Calculated properties

| Formula | Symmetry | Theory | Magnetic moment [μB/formula unit] |
|---|---|---|---|
| Mg2 N4 Sb1 Sc1 | P2/c | r2SCAN+rVV10 | 0.00 |
| Co1 Ti2 | I4/mmm | optB88-vdW+SOC | 0.18 |